| formula | space group | method | BSE absorption cross-section at the first O K-edge peak [Mb] |
|---|---|---|---|
| Li$_{4}$O$_{3}$H$_{3}$Cl | P2$_{1}$/m | the Bethe-Salpeter equation for an X-ray absorption spectrum (on r2SCAN's bands) | 1.41 |